Simulation summary

- KNaMoO4 in P21/m: hybrid DFT (HSE06) computed bandgap energy 6.02 eV
- KNaTiF6 in P312: DFT (r2SCAN) computed bandgap energy 5.63 eV